Calculations on orthorhombic Sc₂HfPt₃SnSb₂ (space group Cmc2₁, no. 36) with r²SCAN+rVV10 yield a D_calc of 11.10 g/cm³, an energy above the lowest-energy combination of other phases of 192 meV atom⁻¹, a cohesion energy of 5.76 eV per atom and an electronic DOS g(EF) of 0.10 per eV per atom.
Calculations on hexagonal Au₂In₃ (space group P6₃/mmc, no. 194) with r2SCAN meta-GGA yield a D_calc of 10.59 g/cm³, an energy above the lowest-energy combination of other phases of 2 meV atom⁻¹, a cohesion energy of 3.11 eV per atom and an electronic DOS g(EF) of 0.36 per eV per atom.
With r²SCAN with HSE06's shift, we obtain for amorphous silicon calcium aluminum oxynitride (Si₀.₄₁Ca₀.₃Al₀.₂₉O₀.₉₆₄N₀.₃₉₄) (remark: a learned potential made the glass) a calculated optical gap E_opt from Tauc extrapolation of 5.041 eV and a refractive index at 633 nm of 1.750.
With r²SCAN-L, we obtain for trigonal YGa₃Al₂ (space group P-3m1, no. 164) a ΔEf of -0.30 eV per atom.
With r2SCAN meta-GGA, we obtain for monoclinic BaInF₅ (space group P2₁/c, no. 14) an elastic modulus c44 of 13.2 GPa, an elastic modulus c55 of 13.9 GPa, an elastic modulus c66 of 20.2 GPa, an elastic modulus c15 of 2.6 GPa, an elastic modulus c25 of -2.6 GPa and an elastic modulus c35 of -0.7 GPa.
Calculations on monoclinic NiPuCl₆ (space group C2/m, no. 12) with r²SCAN+U+rVV10 shifted to the HSE06 gap yield a calculated excess of the optical onset over the energy gap of 0.04 eV, an energy at which direct absorption first reaches 10 per micrometre of 3.30 eV, a direct absorption coefficient at 589 nm of 0.00 per μm and an ideal solar cell efficiency for a 0.5 μm thick absorber with direct absorption only of 9.4 %.
With r²SCAN+DMFT at 600 K with a fixed double counting, paramagnetic, from the conductivity under 0.5 eV, we obtain for Mn5Fe3Si16 (space group Cm) an effective plasma frequency ωp from the DMFT optical spectral weight below 0.5 eV of 2.23 eV.
Calculations on F on Te's site in InSiTe3 (space group C2/m) (site 8j at 0.24 0.17 0.74) with HSE06 hybrid DFT yield a (0/+1) donor level above the valence band of 1.07 eV and a (0/+1) donor level below the conduction band of 0.03 eV.
Calculations on orthorhombic Cu₂SiS₃ (space group Fdd2, no. 43) with r2SCAN meta-GGA yield a Vzz(Si) of -3.56 ×10²¹ V/m² and a quadrupole asymmetry parameter for silicon of 0.61.
Calculations on Cs2Cu2CrTe4 (space group C2/m) with r²SCAN+rVV10 yield an avg. Bader charge (Cs) of 0.73 e, an avg. Bader charge (Cu) of 0.20 e, an avg. Bader charge (Cr) of 1.06 e and an avg. Bader charge (Te) of -0.73 e.
Calculations on the Rh(110)/monolayer WSe₂ contact with r²SCAN+rVV10 yield a work per unit area to rigidly separate the interface of 1.361 J/m^2, an interfacial spacing of 2.294 Å and a work function Φ of the contact of 4.544 eV.
Calculations on AlTa on amorphous SiO2 with r2SCAN meta-GGA (remark: a learned potential made the glass) yield a WF_eff of 4.00 eV, a Φm of the separated electrode of 4.24 eV and an unrelaxed Wad of 0.945 J/m^2.
With r²SCAN+rVV10 shifted to the HSE06 gap, we obtain for triclinic HSCl₇ (space group P-1, no. 2) a principal refractive index at 589 nm (axis inclined 53° to c) of 1.87, a real part of the refractive index at 589 nm with the electric field 38° off the a axis of 2.08 and a refractive index at 589 nm for light polarized at 27° to b of 2.39.
With r2SCAN meta-GGA, we obtain for orthorhombic perovskite CaVO₃ a maximum local magnetic moment of 0.82 μ_B, a μ_0M_s of 0.22 T, an absolute spin polarisation at the Fermi level of 100 % and an energy advantage of parallel spin alignment over the best alternative arrangement of 5 meV per magnetic atom.
With r²SCAN+rVV10, we obtain for Ca6Sb2AsP (space group P21/c) an elastic modulus c11 of 62.7 GPa, an elastic modulus c12 of 33.5 GPa, an elastic modulus c13 of 24.4 GPa, an elastic modulus c22 of 77.5 GPa, an elastic modulus c23 of 27.2 GPa and an elastic modulus c33 of 65.2 GPa.
Calculations on rhombohedral AlGeTe (space group R-3m, no. 166) (scheme: MBD-FI, parts: layers) with HSE06+TS yield a HSE06+TS exfoliation energy of 18.3 meV/Å^2.
Calculations on tetragonal Y₈Ge₅Se (space group I-4, no. 82) with r2SCAN meta-GGA yield an elastic modulus c11 of 131 GPa, an elastic modulus c12 of 48.2 GPa, an elastic modulus c13 of 37.4 GPa, an elastic modulus c33 of 131 GPa, an elastic modulus c44 of 31.1 GPa and an elastic modulus c66 of 30.6 GPa.
With rev-vdW-DF2, we obtain for Zr2SnS2Se4 (space group P3m1) (remark: doubtful: the gap is so narrow that the bands may be inverted) a directional harmonic mean hole mass ⟨1/mh*⟩⁻¹ of 0.271 m_e.
Calculations on Al2Ga2GeO8 (space group C2/m) with DFT-LDA (remark: doubtful: it includes the strain energy of another functional's geometry) yield a Ga₄GeO₈–Al₄GeO₈ mixing energy (C2/m endmembers as reference) of -0.961 meV atom⁻¹.
Calculations on chalcopyrite LiGaTe2 (space group I-42d) (at 300 K) with r²SCAN+rVV10 yield an intragranular κ_lat along the a axis (grain size 100 nm) of 2.8 W m-1 K-1, a lattice thermal conductivity along the b axis within a single 100 nm grain of 2.8 W m-1 K-1 and a grain-interior phonon thermal conductivity parallel to c at 100 nm grain size of 3.5 W m-1 K-1.
Calculations on monoclinic CsAcSeS (space group P2/m, no. 10) with r²SCAN+D3(BJ)-ATM (remark: doubtful) yield an average electron effective mass of 0.52 m_e.
With r2SCAN meta-GGA, we obtain for rhombohedral BaRhPd₂In₄ (space group R-3m, no. 166) (remark: metallic, and in good metals electrons carry most of the heat) a K/G of 2.17, a speed of longitudinal sound waves of 3.62 km/s, a sound velocity vT (shear mode) of 1.93 km/s, a Debye-averaged speed of sound of 2.16 km/s, a ΘD of 225 K and a lower limit of lattice thermal conductivity of 0.51 W m-1 K-1.
Calculations on HoRu3B2 (space group P6/mmm) with r2SCAN meta-GGA yield a Ho 5d projected DOS at the Fermi level (states/eV per Ho atom) of 0.14, a Ru 4d projected DOS at the Fermi level (states/eV per Ru atom) of 1.01 and a B 2p projected DOS at the Fermi level (states/eV per B atom) of 0.13.
Calculations on rhombohedral Cu₃NbTeSe₃ (space group R3m, no. 160) with r²SCAN + spin-orbit coupling yield a spin splitting ΔEVB of 0.00 meV, a spin-splitting coefficient αVB of 0.09 eV Å, a conduction-band spin splitting of 0.00 meV and a SOC-induced spin-splitting parameter α (conduction band) of 0.08 eV Å.
With r²SCAN+rVV10, we obtain for orthorhombic Cs₂LiSrBr₅ (space group Cmc2₁, no. 36) an energy above hull (E_hull) of 26 meV atom⁻¹, a cohesion energy of 3.49 eV per atom and a D_calc of 3.80 g/cm³.
With r2SCAN meta-GGA, we obtain for tetragonal TaNbW₂ (space group P4/mmm, no. 123) a Vzz(Nb) of -0.20 ×10²¹ V/m², a quadrupole asymmetry parameter for niobium of 0.00, a Nb quadrupolar coupling constant CQ (absolute value) of 1.55 MHz and a frequency of the uppermost Nb NQR line of 0.258 MHz.
With DFT (PBEsol), we obtain for monoclinic HgPbSn₂S₃Se (space group Pm, no. 6) a ΔEf of -0.37 eV per atom.
With r2SCAN meta-GGA, we obtain for tetragonal Sc₃RuAg₂ (space group P4/mmm, no. 123) a ΔEf of -0.45 eV per atom.
Calculations on rhombohedral Sc₄RuPt₂ (space group R-3m, no. 166) with r2SCAN meta-GGA yield a rigidity modulus of 52.4 GPa, a Young's modulus E of 138 GPa, a Poisson's ratio of 0.31, a D_calc of 8.34 g/cm³, a bulk modulus −V(∂P/∂V) of 122 GPa and a universal anisotropy of 0.50.
Calculations on orthorhombic PdPt₂Zn₈ (space group Immm, no. 71) with r2SCAN meta-GGA yield a plasma energy of 6.08 eV, a Fermi-surface rms average of vF of 8.77 ×10⁵ m/s, an electrical resistivity times electron MFP of 12.4 ×10⁻¹⁶ Ω m², a smallest principal plasma frequency of 4.92 eV, an ωp,max of 6.95 eV and a ρ0λ along the best axis of 10.1 ×10⁻¹⁶ Ω m².
Calculations on cubic Sr₂NiO₄ (space group Fd-3m, no. 227) with r²SCAN+U yield an average atomic basin volume of strontium from Bader analysis of 16.2 Å^3, an average atomic basin volume of nickel from Bader analysis of 10.1 Å^3 and an average atomic basin volume of oxygen from Bader analysis of 16.2 Å^3.
With r2SCAN meta-GGA, we obtain for Rb2AgEuF6 (space group P-1) an energy above hull (E_hull) of 52 meV atom⁻¹, a cohesion energy of 4.16 eV per atom and a D_calc of 4.80 g/cm³.